[r2SCAN] Sc6MoO12 (R-3): cell volume (hexagonal axes, Z = 3) = 644.1 Å³, volume per atom = 11.30 Å³